DFT results

* orthorhombic Au5 Ca2 Pt5 (space group Pmmm, orthorhombic): DFT (r2SCAN) real relative permittivity (n² − k²) at 633 nm -6.3, optical dielectric constant (imaginary part, 633 nm) 21
* GaSb2O6 (space group P42/mnm): DFT (r2SCAN) real relative permittivity (n² − k²) at 633 nm 1.9, optical dielectric constant (imaginary part, 633 nm) 0.53
* tetragonal Au1 Pd1 Zn5 (space group P4/mmm, tetragonal): DFT (r2SCAN) real relative permittivity (n² − k²) at 633 nm -17, optical dielectric constant (imaginary part, 633 nm) 12
* orthorhombic Hf1 Pt1 Zr1 (space group Fmmm, orthorhombic): DFT (r2SCAN) real relative permittivity (n² − k²) at 633 nm -3.7, optical dielectric constant (imaginary part, 633 nm) 22
* hexagonal Pb3 Se1 Zr5 (space group P6_3/mcm, hexagonal): DFT (r2SCAN) real relative permittivity (n² − k²) at 633 nm 5.2, optical dielectric constant (imaginary part, 633 nm) 18
* monoclinic Ag1 Ir1 La2 Zn1 (space group P2_1/m, monoclinic): DFT (r2SCAN) real relative permittivity (n² − k²) at 633 nm -2.2, optical dielectric constant (imaginary part, 633 nm) 16
* trigonal Al8 Sc1 Y3 (space group P3m1, trigonal): DFT (r2SCAN) real relative permittivity (n² − k²) at 633 nm 3.3, optical dielectric constant (imaginary part, 633 nm) 29
* Ba2LaReO6 (space group Fm-3m): DFT (r2SCAN) real relative permittivity (n² − k²) at 633 nm 4.3, optical dielectric constant (imaginary part, 633 nm) 0.04
* LiTh2Si2 (space group P4/mbm): DFT (r2SCAN) real relative permittivity (n² − k²) at 633 nm 6.1, optical dielectric constant (imaginary part, 633 nm) 25
* tetragonal Ba1 Sn2 (space group I4_1/amd, tetragonal): DFT (r2SCAN) real relative permittivity (n² − k²) at 633 nm 0.89, optical dielectric constant (imaginary part, 633 nm) 8.8
* rhombohedral Nb2 P1 Te2 (space group R-3m, rhombohedral): r2SCAN+rVV10 real relative permittivity (n² − k²) at 633 nm 17, optical dielectric constant (imaginary part, 633 nm) 16
* tetragonal La2 Pd1 Sn8 (space group P4/mmm, tetragonal): DFT (r2SCAN) real relative permittivity (n² − k²) at 633 nm -16, optical dielectric constant (imaginary part, 633 nm) 22
* tetragonal In1 Pt3 Si4 Y2 (space group P-4m2, tetragonal): DFT (r2SCAN) real relative permittivity (n² − k²) at 633 nm 3.5, optical dielectric constant (imaginary part, 633 nm) 15
* tetragonal Ga4 La2 Mg1 Rh3 (space group P-4m2, tetragonal): DFT (r2SCAN) real relative permittivity (n² − k²) at 633 nm -4.8, optical dielectric constant (imaginary part, 633 nm) 15
* orthorhombic La1 P1 Pd2 (space group Cmcm, orthorhombic): DFT (r2SCAN) real relative permittivity (n² − k²) at 633 nm 2.5, optical dielectric constant (imaginary part, 633 nm) 10
* monoclinic Pd4 Pt2 Zn1 (space group C2/m, monoclinic): DFT (r2SCAN) real relative permittivity (n² − k²) at 633 nm -18, optical dielectric constant (imaginary part, 633 nm) 21
* Nowotny phase Nb5Si3N: DFT (r2SCAN) real relative permittivity (n² − k²) at 633 nm -1.4, optical dielectric constant (imaginary part, 633 nm) 21
* Y4SiSe3 (space group Pm-3m): DFT (r2SCAN) real relative permittivity (n² − k²) at 633 nm 1.7, optical dielectric constant (imaginary part, 633 nm) 6.0
* hexagonal Au1 Mg1 Zn1 (space group P6_3/mmc, hexagonal): DFT (r2SCAN) real relative permittivity (n² − k²) at 633 nm -19, optical dielectric constant (imaginary part, 633 nm) 9.8
* tetragonal Au1 Ca1 Pd1 Si2 (space group I-4m2, tetragonal): DFT (r2SCAN) real relative permittivity (n² − k²) at 633 nm -5.7, optical dielectric constant (imaginary part, 633 nm) 12
* tetragonal Ca3 Ga1 In12 (space group P4/mmm, tetragonal): DFT (r2SCAN) real relative permittivity (n² − k²) at 633 nm -33, optical dielectric constant (imaginary part, 633 nm) 16
* rhombohedral Ga4 Ir1 Rh2 Ru1 (space group R-3m, rhombohedral): DFT (r2SCAN) real relative permittivity (n² − k²) at 633 nm 4.3, optical dielectric constant (imaginary part, 633 nm) 18
* tetragonal Ru2 Ta2 Y1 (space group I4/mmm, tetragonal): DFT (r2SCAN) real relative permittivity (n² − k²) at 633 nm 6.2, optical dielectric constant (imaginary part, 633 nm) 18
* tetragonal As2 Cu1 Ho1 (space group P4/nmm, tetragonal): DFT (r2SCAN) real relative permittivity (n² − k²) at 633 nm 2.4, optical dielectric constant (imaginary part, 633 nm) 13